A Cl_O center in orthorhombic strontium tin oxide in Pnma (site 4c at 0.49 0.25 0.57) was studied in r²SCAN with HSE06 band edges (remark: further charges may be stable), where its transition level above valence band (+1/0) equals 3.51 eV and its transition level below conduction band (+1/0) equals 0.02 eV.

Within r²SCAN + SOC, free carriers (electrons) in La2ZnTi2O8 in P-4m2 is found to have a Seebeck coefficient at 600 K (doping 1e+18 per cm³) of -631 μV/K, a Seebeck coefficient at 600 K (doping 1e+19 per cm³) of -433 μV/K, a Seebeck coefficient at 600 K (doping 1e+20 per cm³) of -235 μV/K and a Seebeck coefficient at 600 K (doping 1e+21 per cm³) of -58 μV/K.

Al8PAs3Sb4 in C2 (+0.75% uniaxial strain along [010]) was studied in optB88-vdW, where its hole mass (harmonic mean over directions) equals 0.308 m_e.

ScNi2Si2 in I4/mmm was studied in PET-OMAD-S (machine-learned potential), where its shear modulus (Hill average) equals 54.72 GPa, its Young's modulus (Hill average) equals 146.1 GPa, its elastic constant C11 equals 209.1 GPa, its elastic constant C12 equals 86.46 GPa, its elastic constant C13 equals 133.1 GPa and its elastic constant C33 equals 223.5 GPa.

SrCa2TeO6 in P21/c was studied in r²SCAN shifted to the HSE06 gap, where its refractive index at long wavelengths equals 1.81, its electronic permittivity equals 3.28, its refractive index at 589 nm equals 1.83, its birefringence at long wavelengths equals 0.022, its birefringence at 589 nm equals 0.023 and its Abbe number equals 49.

CaCuF4 in I4/mcm was studied in r²SCAN+U, where its bulk modulus equals 88 GPa.

Within r²SCAN+rVV10 with HSE06 band edges, N on Te's site in BaY2Te4 in Pnma (site 4c at 0.09 0.25 0.58, in the growth that favours it most) is found to have a formation energy with Fermi level in mid gap of 1.47 eV.

The (0001) surface of CdB2O4 in P63 was studied in DFT (r2SCAN), where its surface energy equals 1.16 J/m2.

Within DFT (r2SCAN), the (11-3) face of La2CoIrO6 in P21/c is found to have a work function of 4.38 eV.

Hole-type charge carriers in Al4TiO8 in C2/m was studied in HSE06 + SOC (remark: The holes are so heavy that they may hop rather than move in bands, which the calculation assumes), where its Seebeck coefficient at 900 K (doping 1e+18 per cm³) equals 847 μV/K, its Seebeck coefficient at 900 K (doping 1e+19 per cm³) equals 649 μV/K, its Seebeck coefficient at 900 K (doping 1e+20 per cm³) equals 451 μV/K and its Seebeck coefficient at 900 K (doping 1e+21 per cm³) equals 254 μV/K.

Na4CuI5 in R-3m was studied in DFT (r2SCAN), where its calculated band gap equals 2.31 eV.

Within HISS, Ta2Nb2VN5 in P-6m2 is found to have a calculated band gap of 0.00 eV.

Zn3HgSe2Te2 in Amm2 was studied in PET-OMat-S (machine-learned potential), where its formation energy equals -0.45 eV/atom.

Within DFT (r2SCAN), Mn2GaAl in Pmmm is found to have an interband ε2 (0.5 eV) of 45, an interband ε2 (0.75 eV) of 43, an interband ε2 (1 eV) of 35, an interband ε2 (1.25 eV) of 29, an interband ε2 (1.5 eV) of 21 and an interband ε2 (2 eV) of 16.

Within DFT (PBEsol), the (111) face of NaB6 in Pm-3m is found to have a work function of 5.22 eV.

Within LDA (VWN), ScPdCu3Ni in R3m (+1.5% biaxial strain in the (0001) plane) is found to have a density of states within about 0.2 eV of the Fermi level of 0.468 states/eV per atom.

Within r²SCAN+rVV10, C10H11NO2 in P-1 is found to have an elastic constant (C44) of 7.9 GPa, an elastic constant (C55) of 11.7 GPa, an elastic constant (C66) of 12.3 GPa, an elastic constant (C14) of 0.9 GPa, an elastic constant (C15) of -1.6 GPa and an elastic constant (C16) of 7.0 GPa.

BaMg2Ga4Al in R-3m was studied in DFT (r2SCAN), where its plasma frequency equals 5.35 eV, its rms Fermi velocity equals 8.56 ×10⁵ m/s, its resistivity times mean free path equals 15.8 ×10⁻¹⁶ Ω m², its lowest plasma frequency equals 2.49 eV, its highest plasma frequency equals 6.31 eV and its resistivity times mean free path along best axis equals 11.7 ×10⁻¹⁶ Ω m².

Within hybrid DFT (HSE06), C11H12O4 in P-1 is found to have a calculated least direct gap of 4.30 eV and a calculated band gap with spin-orbit coupling of 4.24 eV.

LiBTeO5 in P21/c was studied in DD-r²SCANH with spin-orbit coupling, where its calculated band gap equals 5.73 eV.

Within DFT (r2SCAN), Fe3Pt5 in Cmmm is found to have a bulk modulus of 230 GPa.

Within r²SCAN+rVV10, AuSbS3 in P21/c is found to have an electron density of states mass of 0.80 m_e, an effective density of conduction states at 300 K of 1.8e+19 per cm³, a distance to the next conduction band of 0.18 eV, a hole mass of 1.9 m_e, a hole density of states mass of 3.4 m_e and an effective density of valence states at 300 K of 1.6e+20 per cm³.

C15 NbCo2 in Fd-3m was studied in DFT (PBEsol), where its formation energy equals -0.17 eV/atom. In the lab, NbCo2 (Fd-3m) shows a formation enthalpy of -13.7 kcal/mol (298 K).

Within DFT (r2SCAN), the (101) face of Sc7C5 in C2/m (Sc-terminated, with Sc and Sc beneath) is found to have a surface energy of 0.94 J/m2.